Simulation summary

Q: What does PBEsol+DMFT give for Ru4IrCo (#156)?
A: The electronic heat capacity coefficient γ is 24.780 mJ/(mol K²).

Task: estimate the PBEsol+DMFT result for B19 TiAu martensite.
Answer: electronic heat capacity coefficient γ 13.040 mJ/(mol K²)

Q: What does PBEsol+DMFT give for the ScRh2Si (100) surface (#139) (8.2 Å thick)?
A: The electronic heat capacity coefficient γ is 3.524 mJ/(mol K²).

Task: estimate the PBEsol+DMFT result for Ir2RhCu (#99).
Answer: electronic heat capacity coefficient γ 7.224 mJ/(mol K²)

Task: estimate the PBEsol+DMFT result for CoCu5Al (I4mm).
Answer: electronic heat capacity coefficient γ 49.595 mJ/(mol K²)

Task: estimate the PBEsol+DMFT result for NiPtSi4 (P4/mmm).
Answer: electronic heat capacity coefficient γ 4.110 mJ/(mol K²)

Task: estimate the PBEsol+DMFT result for RuRhCo6 (#25).
Answer: electronic heat capacity coefficient γ 96.00 mJ/(mol K²)

Q: What does PBEsol+DMFT give for Co2NiIn (#123)?
A: The electronic heat capacity coefficient γ is 103.32 mJ/(mol K²).

Task: estimate the PBEsol+DMFT result for the Zr3Mn2Au (110) surface (#123) (6.7 Å thick).
Answer: electronic heat capacity coefficient γ 70.20 mJ/(mol K²)

Q: What does PBEsol+DMFT give for Ir2PtNiAl2 (#99)?
A: The electronic heat capacity coefficient γ is 12.438 mJ/(mol K²).

Q: What does PBEsol+DMFT give for Ti4CuAg (#123) (constrained to the Ti4AuAg lattice)?
A: The electronic heat capacity coefficient γ is 10.956 mJ/(mol K²).

Task: estimate the PBEsol+DMFT result for Nb6GaSn (#200) (constrained to the Nb6GaGe lattice).
Answer: electronic heat capacity coefficient γ 36.496 mJ/(mol K²)